C6H8O4 [P-1] by SevenNet-0+D3(BJ) (machine-learned potential) -> cell volume 157.9 Å³, number of formula units Z 1, volume per atom 8.774 Å³
Zr5Sb3 [P63/mcm] by r2SCAN -> volume of the conventional unit cell 361.1 Å³, number of formula units Z 2, volume per atom 22.57 Å³
MgFe2O4 [Imma] by PBE0 -> unit-cell volume 292.0 Å³, number of formula units Z 4
InScAl2N4 [R-3m] by PBE -> cell volume V (hexagonal axes, 24 atoms) 248.6 Å³